Computed values

Calculations on ZnAu2Sr [R-3m] with r2SCAN meta-GGA yield a unit cell volume (hexagonal axes) of 280.9 Å³ and a number of formula units Z of 3.

With MACE-MPA-0 (machine-learned potential), we obtain for Ga3P2As [Cc] a conventional cell volume (24 atoms) of 521.8 Å³.